DFT results

[r2SCAN+rVV10] RbNpSnTe3 [P21/m]: electron density of states mass = 0.84 m_e, effective density of conduction states at 300 K = 1.9e+19 per cm³, distance to the next conduction band of its spin = 0.36 eV, distance to the conduction bottom of the other spin = 0.01 eV, hole mass = 0.80 m_e, hole density of states mass = 2.7 m_e
[DFT-r2SCAN] La2ScVS6 [P2_1/c, #14]: electron density of states mass = 0.61 m_e, effective density of conduction states at 300 K = 1.2e+19 per cm³, distance to the next conduction band of its spin = 0.38 eV, distance to the conduction bottom of the other spin = 0.90 eV, hole mass = 2.1 m_e, hole density of states mass = 1.3 m_e
[r2SCAN+rVV10] Li2NbI6 [R-3, #148]: electron density of states mass = 0.88 m_e, effective density of conduction states at 300 K = 2.1e+19 per cm³, distance to the next conduction band of its spin = 0.13 eV, distance to the conduction bottom of the other spin = 0.57 eV, hole mass = 3.3 m_e, hole density of states mass = 3.7 m_e
[r2SCAN+rVV10] C4H14Cl2N2OV [C2/c, #15]: electron density of states mass = 8.9 m_e, effective density of conduction states at 300 K = 6.6e+20 per cm³, distance to the next conduction band of its spin = 0.00 eV, distance to the conduction bottom of the other spin = 0.47 eV, hole mass = 11 m_e, hole density of states mass = 9.0 m_e
[DFT-r2SCAN] LiVCoGa [F-43m, #216]: electron density of states mass = 1.7 m_e, effective density of conduction states at 300 K = 5.7e+19 per cm³, distance to the next conduction band = 0.20 eV, hole mass = 0.57 m_e, hole density of states mass = 1.8 m_e, effective density of valence states at 300 K = 6e+19 per cm³
[r2SCAN+rVV10] Na2MnHf2Te6 [C2/m, #12]: electron density of states mass = 1.5 m_e, effective density of conduction states at 300 K = 4.5e+19 per cm³, distance to the next conduction band of its spin = 0.04 eV, hole mass = 0.60 m_e, hole density of states mass = 1.2 m_e, effective density of valence states at 300 K = 3.1e+19 per cm³
[r2SCAN+rVV10] C10H16Ag2I4N4 [P-1, #2]: electron density of states mass = 2.3 m_e, effective density of conduction states at 300 K = 8.6e+19 per cm³, distance to the next conduction band = 0.24 eV, hole mass = 3.1 m_e, hole density of states mass = 4.4 m_e, effective density of valence states at 300 K = 2.3e+20 per cm³
[r2SCAN+rVV10] CaSnI [R-3m, #166]: electron density of states mass = 2.9 m_e, effective density of conduction states at 300 K = 1.2e+20 per cm³, distance to the next conduction band = 0.62 eV, hole mass = 0.50 m_e, hole density of states mass = 0.50 m_e, effective density of valence states at 300 K = 8.8e+18 per cm³
[r2SCAN+rVV10] CsGdZnS3 [Cmcm, #63]: electron density of states mass = 1.7 m_e, effective density of conduction states at 300 K = 5.3e+19 per cm³, distance to the next conduction band of its spin = 0.02 eV, hole mass = 1.1 m_e, hole density of states mass = 1.9 m_e, effective density of valence states at 300 K = 6.6e+19 per cm³
[r2SCAN+U] Co(VO)2(PO4)2·4H2O [P-1]: electron density of states mass = 16 m_e, effective density of conduction states at 300 K = 1.6e+21 per cm³, distance to the next conduction band of its spin = 0.00 eV, hole mass = 34 m_e, hole density of states mass = 16 m_e, effective density of valence states at 300 K = 1.6e+21 per cm³
[DFT-r2SCAN] Dy5(BO3)2F9 [C2/c, #15]: electron density of states mass = 1.1 m_e, effective density of conduction states at 300 K = 2.9e+19 per cm³, distance to the next conduction band = 0.26 eV, hole mass = 6.4 m_e, hole density of states mass = 11 m_e, effective density of valence states at 300 K = 9e+20 per cm³
[r2SCAN+U] Li2VOF4 [Cc, #9]: electron density of states mass = 9.8 m_e, effective density of conduction states at 300 K = 7.7e+20 per cm³, distance to the next conduction band of its spin = 0.00 eV, distance to the conduction bottom of the other spin = 0.80 eV, hole density of states mass = 26 m_e, effective density of valence states at 300 K = 3.3e+21 per cm³
[r2SCAN+rVV10] SbOF3 [P4_2/mnm, #136]: electron density of states mass = 0.68 m_e, effective density of conduction states at 300 K = 1.4e+19 per cm³, distance to the next conduction band = 0.54 eV, hole mass = 13 m_e, hole density of states mass = 21 m_e, effective density of valence states at 300 K = 2.5e+21 per cm³
[r2SCAN+rVV10] CuMgScTe3 [P21/m]: electron density of states mass = 0.91 m_e, effective density of conduction states at 300 K = 2.2e+19 per cm³, distance to the next conduction band = 0.25 eV, hole mass = 0.50 m_e, hole density of states mass = 2.1 m_e, effective density of valence states at 300 K = 7.9e+19 per cm³
[r2SCAN+rVV10] Hg3H2As2O8 [C2/c, #15]: electron density of states mass = 1.4 m_e, effective density of conduction states at 300 K = 3.9e+19 per cm³, distance to the next conduction band = 0.79 eV, hole mass = 1.5 m_e, hole density of states mass = 1.9 m_e, effective density of valence states at 300 K = 6.4e+19 per cm³
[r2SCAN+rVV10] Rb3Ag2NpBr9 [P-3m1, #164]: electron density of states mass = 7.8 m_e, effective density of conduction states at 300 K = 5.5e+20 per cm³, distance to the next conduction band of its spin = 0.00 eV, hole mass = 2.2 m_e, hole density of states mass = 2.9 m_e, effective density of valence states at 300 K = 1.3e+20 per cm³
[r2SCAN+U] Li2FeGaO4 [P2/m]: electron density of states mass = 6.7 m_e, effective density of conduction states at 300 K = 4.4e+20 per cm³, distance to the next conduction band of its spin = 0.59 eV, hole mass = 2.1 m_e, hole density of states mass = 7.8 m_e, effective density of valence states at 300 K = 5.5e+20 per cm³
[r2SCAN+rVV10] Fr2RbAsI6 [Fm-3m, #225]: electron density of states mass = 1.0 m_e, effective density of conduction states at 300 K = 2.7e+19 per cm³, distance to the next conduction band = 0.51 eV, hole mass = 1.8 m_e, hole density of states mass = 6.5 m_e, effective density of valence states at 300 K = 4.1e+20 per cm³
[r2SCAN+U] MgMn2(PO4)2 [Amm2, #38]: electron density of states mass = 0.47 m_e, effective density of conduction states at 300 K = 8e+18 per cm³, distance to the next conduction band of its spin = 1.23 eV, hole mass = 6.3 m_e, hole density of states mass = 12 m_e, effective density of valence states at 300 K = 1e+21 per cm³
[DFT-r2SCAN] scheelite hafnium germanate: electron density of states mass = 2.5 m_e, effective density of conduction states at 300 K = 1e+20 per cm³, distance to the next conduction band = 0.63 eV, hole mass = 3.3 m_e, hole density of states mass = 9.8 m_e, effective density of valence states at 300 K = 7.7e+20 per cm³
[r2SCAN+U] NiPdF6 [R-3, #148]: electron density of states mass = 8.3 m_e, effective density of conduction states at 300 K = 6e+20 per cm³, distance to the next conduction band of its spin = 0.10 eV, distance to the conduction bottom of the other spin = 0.07 eV, hole mass = 4.8 m_e, hole density of states mass = 8.5 m_e
[DFT-r2SCAN] scandium oxyfluoride (ScOF) [Pnma, #62]: electron density of states mass = 4.4 m_e, effective density of conduction states at 300 K = 2.3e+20 per cm³, distance to the next conduction band = 0.22 eV, hole mass = 4.0 m_e, hole density of states mass = 3.6 m_e, effective density of valence states at 300 K = 1.7e+20 per cm³
[DFT-r2SCAN] potassium hexafluoroplumbate (K2PbF6) [P-3m1, #164]: electron density of states mass = 0.97 m_e, effective density of conduction states at 300 K = 2.4e+19 per cm³, hole mass = 6.6 m_e, hole density of states mass = 22 m_e, effective density of valence states at 300 K = 2.6e+21 per cm³, distance to the next valence band = 0.00 eV
[r2SCAN+rVV10] Cd3AsBrCl2 [Pm, #6]: electron density of states mass = 0.20 m_e, effective density of conduction states at 300 K = 2.3e+18 per cm³, distance to the next conduction band = 1.30 eV, hole mass = 0.39 m_e, hole density of states mass = 1.0 m_e, effective density of valence states at 300 K = 2.5e+19 per cm³